Pd8Ga2Ge (space group Immm) was studied in DFT-r2SCAN, where its ρλ product along the least favorable axis equals 16.6 ×10⁻¹⁶ Ω m².